crystal  space group  method  isochoric heat capacity (50 K) [J/(mol K)]  isochoric heat capacity (100 K) [J/(mol K)]  isochoric heat capacity (200 K) [J/(mol K)]  isochoric heat capacity (298 K) [J/(mol K)]  isochoric heat capacity (600 K) [J/(mol K)]  isochoric heat capacity (1000 K) [J/(mol K)]
Co2ZrAl  Fm-3m  r2SCAN meta-GGA  13.2  48.4  80.8  90.4  97.2  98.8
CaAuIn  No. 62  r2SCAN meta-GGA  36.6  60.0  70.5  72.9  74.4  74.7
Ga2Te2S  No. 9  r2SCAN+rVV10  48.0  82.5  109.5  117.0  123.0  124.0
ordered AlSb0.125As0.875  No. 216  r2SCAN meta-GGA  10.4  23.4  38.6  44.0  48.4  49.4
Li2WO4  R-3  r2SCAN meta-GGA  23.1  51.1  98.7  125.3  157.5  168.0
BaSr4Fe5O15  No. 123  r2SCAN+U  75  238  447  530  598  615
LaHfTaO6  No. 163  r2SCAN meta-GGA  36.9  79.2  140.4  174.6  208.8  218.7
Ba3SrN2F2  No. 8  r2SCAN meta-GGA  72.0  134.4  175.2  187.2  196.0  198.4
C4H8Cl2NpO3  No. 15  r2SCAN+rVV10  59  113  164  200  293  356
molybdenum sulfide selenide (MoSeS)  No. 164  r2SCAN+rVV10  10.5  31.5  56.7  65.7  72.3  73.8
ordered Hf0.5Zr0.5O2  No. 65  r2SCAN meta-GGA  8.4  23.4  45.9  57.9  69.6  72.9
Na3GeTe3  P21/c  r2SCAN+rVV10  88.9  137.2  163.1  169.4  172.9  174.3
Rh2Al9  No. 14  r2SCAN meta-GGA  40  126  216  244  266  272
Ca2Mo3O8  No. 2  r2SCAN+U  31  95  196  250  302  316
elpasolite Cs2LiLuCl6  -  r2SCAN+rVV10  108  181  227  239  247  248
CaLaAgTe3  No. 11  r2SCAN+rVV10  76.8  121.8  141.6  145.8  148.8  149.4